Calculated properties

r2SCAN+rVV10 with HSE06 band edges run on monoclinic silicon diselenide in P2_1/c, monoclinic, F_{Se} defect, Wyckoff position 4e at (0.01, 0.05, 0.75) finished: zero phonon line (electron capture at charge +1) = 2.02 eV, classical barrier to nonradiative capture (electron capture at charge +1) = 0.02 eV
DFT-r2SCAN run on rhombohedral intermetallic Mg3Pd4Bi in R-3m, rhombohedral finished: mean Bader basin volume (Mg) = 5.7 Å³, mean Bader basin volume (Pd) = 24.0 Å³, mean Bader basin volume (Bi) = 23.0 Å³
DFT-r2SCAN run on hexagonal zirconium zinc tin carbide (Zr4ZnSnC2) in P-6m2, hexagonal finished: interband ε2 (0.5 eV) = 51, interband ε2 (0.75 eV) = 35, interband ε2 (1 eV) = 44, interband ε2 (1.25 eV) = 26, interband ε2 (1.5 eV) = 17, interband ε2 (2 eV) = 16
DFT-r2SCAN run on monoclinic ThB2O5 in C2/c, monoclinic finished: elastic constant (C11) = 221 GPa, elastic constant (C12) = 42.3 GPa, elastic constant (C13) = 82.7 GPa, elastic constant (C22) = 224 GPa, elastic constant (C23) = 7.5 GPa, elastic constant (C33) = 88.1 GPa